r²SCAN+rVV10 predicts that a PbTe(100)/ZnWO₄(111) junction has an interfacial work of separation of 0.447 J m-2, a shortest nearest-neighbour distance across the interface of 2.49 Å and a potential step due to the interface dipole of -0.923 eV.

r²SCAN+rVV10 predicts that a NaI(100)/ScAuSn(100) junction has an interfacial work of separation of 0.715 J m-2, a shortest nearest-neighbour distance across the interface of 3.09 Å and a potential step due to the interface dipole of -1.46 eV.

r²SCAN+rVV10 predicts that a ThNi₂(101̄1)/LaNi₂(100) junction has an interfacial work of separation of 2.82 J m-2, a shortest nearest-neighbour distance across the interface of 2.39 Å and an interfacial contact potential of -0.0887 eV.

r²SCAN+rVV10 predicts that an IrO₂(100)/Cu(110) junction has an interfacial work of separation of 2.41 J m-2, a shortest nearest-neighbour distance across the interface of 1.92 Å and an interfacial contact potential of 1.56 eV.

r²SCAN+rVV10 predicts that Fm-3m NaBr(110) on Cmc21 BaZnF4(010) has an interfacial work of separation of 0.50 J m-2, a shortest nearest-neighbour distance across the interface of 2.30 Å and a potential step due to the interface dipole of 0.72 eV.

r²SCAN+rVV10 gives Pm-3n V3Si(100) on Fm-3m Pb(100) an interfacial work of separation of 2.16 J m-2, a shortest nearest-neighbour distance across the interface of 2.83 Å and an interfacial contact potential of 0.41 eV.

r²SCAN+rVV10 predicts that an InAs(110)/Li₂Se(110) junction has an interfacial work of separation of 1.00 J m-2, a shortest nearest-neighbour distance across the interface of 2.55 Å and a potential step due to the interface dipole of 0.845 eV.

r²SCAN+rVV10 predicts that R-3m Bi2Te3(0001) on Pmc21 AlGaN2(100) [wurtzite (11-20)] has an interfacial work of separation of 0.45 J m-2, a shortest nearest-neighbour distance across the interface of 2.88 Å and a potential step due to the interface dipole of -0.50 eV.

r²SCAN+rVV10 predicts that a CuS₂(100)/PbZrO₃(001) junction (remark: this method failed a lab check: work of separation) has an interfacial work of separation of 0.663 J m-2.

r²SCAN+rVV10 predicts that P4mm BaTiO3(100) on Fm-3m SnTe(100) has an interfacial work of separation of 0.57 J m-2, a shortest nearest-neighbour distance across the interface of 2.21 Å and a potential step due to the interface dipole of -0.28 eV.

r²SCAN+rVV10 gives Fm-3m CaF2(111) on R-3c CaCO3(0001) an interfacial work of separation of 0.72 J m-2, a shortest nearest-neighbour distance across the interface of 2.23 Å and a potential step due to the interface dipole of -0.06 eV.

r²SCAN+rVV10 predicts that a SrPd₂(111)/Ni₃Si(111) junction has an interfacial work of separation of 2.37 J m-2, a shortest nearest-neighbour distance across the interface of 2.41 Å and an interfacial contact potential of -2.32 eV.